DFT results

Within r²SCAN+U, BaCoSiO4 (P63) is found to have a maximum spin moment within an atomic sphere of 2.50 μ_B, a mean spin-splitting energy over the uppermost 1 eV of the occupied bands of 0.009 eV, an average spin splitting in the lowest 1 eV of unoccupied states of 0.006 eV and an E(best non-AM order) − E(best AM order) of 0.2 meV per magnetic atom.

Within r2SCAN, LaNi2GaSb (P4/nmm, tetragonal) is found to have a number of electrons in occupied 5d states per La atom of 2.3, a barycentre of the filled part of the La 5d band referenced to the Fermi energy of -2.51 eV, a number of electrons in occupied 4f states per La atom of 0.2, a barycentre of the filled part of the La 4f band referenced to the Fermi energy of -1.74 eV, a number of electrons in occupied 3d states per Ni atom of 8.9 and a barycentre of the filled part of the Ni 3d band referenced to the Fermi energy of -1.69 eV.

C18H12Dy2O14 (P-1, triclinic) was studied in r²SCAN+rVV10, where its Bader volume averaged over Dy sites equals 12.9 Å3, its Bader volume averaged over H sites equals 4.6 Å3, its Bader volume averaged over C sites equals 9.2 Å3 and its Bader volume averaged over O sites equals 15.7 Å3.

Within r²SCAN with HSE06 band edges, Li on Mg's site in BaAg2MgV2O8 (P-3) (in equilibrium with the phases into which the crystal would decompose) (remark: further charges may be stable) is found to have a defect formation energy at mid-gap of 0.18 eV.

KRh2P2 (I4/mmm, tetragonal) was studied in r2SCAN, where its Im ε_inter at ħω = 3 eV equals 11 and its Im ε_inter at ħω = 5 eV equals 4.3.

Within r²SCAN+rVV10, K2CaCuBr5 (Cmc21) is found to have a cell volume per atom of 29.2 Å3/atom.

Y2MoO6 (P4_2/mnm, tetragonal) was studied in r2SCAN, where its energy separation ΔE to the next valence band equals 0.21 eV.

Within SevenNet-l3i5 (machine-learned potential), In6N3S2O (C2/m) is found to have a lowest optical-branch frequency at the BZ center (negative for an imaginary mode) of -237.2 cm^-1.

In4CrBr7 (C2/m) was studied in r²SCAN+U+rVV10, where its In 5s projected DOS at the Fermi level (states/eV per In atom) equals 0.39, its In 5p projected DOS at the Fermi level (states/eV per In atom) equals 0.023, its Cr 3d projected DOS at the Fermi level (states/eV per Cr atom) equals 0.21 and its Br 4p projected DOS at the Fermi level (states/eV per Br atom) equals 0.16.

Within r2SCAN, CdP2O6 (C2/c) is found to have a number of electrons in occupied 4d states per Cd atom of 10, a centroid of the occupied Cd 4d PDOS (E_VBM = 0) of -5.40 eV, a number of electrons in occupied 3p states per P atom of 1.1, a centroid of the occupied P 3p PDOS (E_VBM = 0) of -5.64 eV, a number of electrons in occupied 2p states per O atom of 5.1 and a centroid of the occupied O 2p PDOS (E_VBM = 0) of -2.84 eV.

Within HSE06, Sr2GdMoO6 (P21/c) is found to have a theoretical band gap of 1.55 eV.

Within r2SCAN, Ca8Sb4H2O (I4/mmm, tetragonal) is found to have a m_e* of 0.86 m0.

AuAsS (Pca2_1, orthorhombic) was studied in HSE06, with r²SCAN's spin-orbit correction, where its theoretical absorber energy bandgap (E_g) in the photodiode equals 0.83 eV.

Within r²SCAN+U, CoAm2O4 (P-1, triclinic) is found to have a number of electrons in occupied 3d states per Co atom of 7.2, a barycentre of the filled part of the Co 3d band referenced to the Fermi energy of -3.68 eV, a number of electrons in occupied 6d states per Am atom of 1.2, a barycentre of the filled part of the Am 6d band referenced to the Fermi energy of -4.51 eV, a number of electrons in occupied 5f states per Am atom of 6.3 and a barycentre of the filled part of the Am 5f band referenced to the Fermi energy of -0.94 eV.

Within r2SCAN, PrCuS2 (P2_1/c, monoclinic) is found to have an electronic dielectric constant of 8.58, an ionic contribution to the dielectric constant of 9.63, a real part of the refractive index of 2.93, an optical anisotropy Δn of 0.147, a reflectivity below the band gap of 0.241 and an optical polarizability of 13.9 Å³ per formula unit.

Within r²SCAN+U, Li4CuNi3O8 (C2/m, monoclinic) is found to have a formation energy from the elements of -1.42 eV per atom.

Mg2MnPd9 (P4/mmm, tetragonal) was studied in r2SCAN, where its plasma frequency equals 4.57 eV, its Fermi velocity v_F (rms) equals 3.56 ×10⁵ m/s, its ρ_0λ product equals 10.4 ×10⁻¹⁶ Ω m², its ω_p,min equals 4.09 eV, its ħω_p (max) equals 4.80 eV and its resistivity scaling figure of merit ρλ for the best axis equals 9.67 ×10⁻¹⁶ Ω m².

Within r2SCAN, ordered CaGa0.5Al0.5 (Cmcm, orthorhombic) is found to have a worst-axis ρ_0λ of 26.4 ×10⁻¹⁶ Ω m².

Tl3DyAc2Te6 (C2/m, monoclinic) was studied in r²SCAN+rVV10, where its electron effective mass along a direction 3° from [100] equals 0.39 m0, its b-axis electron effective mass equals 0.89 m0 and its electron mass 3° off the ab-plane normal equals 1.3 m0.

Within r2SCAN, HfCo2Cu (P4/mmm, tetragonal) is found to have a Hf 5d projected DOS at the Fermi level (states/eV per Hf atom) of 0.090, a Co 3d projected DOS at the Fermi level (states/eV per Co atom) of 0.64 and a Cu 3d projected DOS at the Fermi level (states/eV per Cu atom) of 0.073.

Within r2SCAN, Sc6Os7Al16 (Fm-3m, cubic) is found to have an ε′(633 nm) of -1.3 and an imaginary permittivity ε″ at 633 nm of 16.

Within SevenNet-l3i5 (machine-learned potential), ScMnRh2 (Fm-3m, cubic) is found to have a formation energy from the elements of -0.66 eV per atom.

WSi7GeC7 (Cm, monoclinic) (far configuration) was studied in r2SCAN, where its unit-cell edge length a equals 11.07 Å, its b-axis length equals 6.382 Å, its c lattice constant equals 11.98 Å and its closest separation of the Ge atom pair equals 5.622 Å.

Within r2SCAN, AgAlSiO4 (R3c, rhombohedral) is found to have a formation energy from the elements of -2.47 eV per atom.

Within r2SCAN, Y3MgFe (C2/m, monoclinic) is found to have a Fe–Fe nearest-neighbor distance of 2.37 Å, a shortest Y–Fe bond length of 2.88 Å and a Mg–Mg nearest-neighbor distance of 3.33 Å.

Within LDA, Ba2Ni2In (R-3m, rhombohedral) is found to have a density of states N(E) averaged over approximately E_F ± 0.2 eV of 0.983 states/eV per atom.

the YGaF6 (110) surface (Fm-3m, cubic) (top layer 2 F, then YGaF2) was studied in r2SCAN, where its perpendicular relaxation of the outermost fluorine atoms away from the slab's central plane equals -0.01 Å.

LaRuZn3 (P2_1/m, monoclinic) was studied in r2SCAN, where its Im ε_inter at ħω = 3 eV equals 18 and its Im ε_inter at ħω = 5 eV equals 7.4.

KOs(PO4)2 (R-3, rhombohedral) was studied in r²SCAN shifted to the HSE06 gap, where its long-wavelength refractive index equals 1.89, its electronic dielectric constant equals 3.58, its refractive index at 589 nm equals 2.02, its birefringence Δn at long wavelengths equals 0.035, its optical birefringence at 589 nm equals 0.116 and its direct absorption onset at α = 1 μm⁻¹ equals 2.40 eV.

Within r²SCAN+rVV10 with HSE06 band edges, a film of R-3m KDyS2 (10-14) on Pm-3m BaSnO3 (110), fit 4 (remark: 4f levels left out) is found to have a valence band offset (KDyS2 relative to BaSnO3) of 2.44 eV and a conduction band offset (KDyS2 relative to BaSnO3) of 3.02 eV.

Within HSE06+SOC, PbSb2Te4 (R-3m) is found to have a S_a (undoped, 300 K) of -48 μV K⁻¹, a S_a (undoped, 600 K) of -29 μV K⁻¹, a S_a (undoped, 900 K) of -19 μV K⁻¹, a c-axis Seebeck coefficient α_c (undoped, T = 300 K) of 87 μV K⁻¹, a c-axis Seebeck coefficient α_c (undoped, T = 600 K) of 239 μV K⁻¹ and a c-axis Seebeck coefficient α_c (undoped, T = 900 K) of 197 μV K⁻¹.

Tl2Mn3O8 (C2/m, monoclinic) was studied in r²SCAN+U, where its average Tl Bader charge equals 1.62 e, its average Mn Bader charge equals 1.90 e and its average O Bader charge equals -1.12 e.